Simulation summary

Crystal	Symmetry	Theory	Remark	Result
TlTmTe2	R-3m	HSE06+D3	-	K_HSE06 39 GPa; shear modulus calculated with the HSE06 hybrid functional 25 GPa; Young's modulus calculated with HSE06 61 GPa; average speed of sound 1.929 km s⁻¹; lowest shear modulus over all planes and directions 14.3 GPa
CdSiF6	R-3, #148	HSE06 hybrid DFT	relaxed again to a volume 9% larger than its try's	K_HSE06 18 GPa; shear modulus calculated with the HSE06 hybrid functional 20 GPa; Young's modulus calculated with HSE06 44 GPa